Simulation summary

With r2SCAN+rVV10, we obtain for Cu2InBSe4 (I-4, tetragonal) a CB to CB+1 separation ΔE at the CBM k-point of 1.14 eV, a smallest separation ΔE_min to the next band for near-edge hole states of 0.00 eV, a minimum eigenvalue of the hole effective-mass tensor of 0.86 m0, a mh* along the heaviest direction of 1.10 m0, an abs(Ev↑ − Ev↓) of 0.00 eV and a VB1–VB2 splitting at the VBM of 0.00 eV.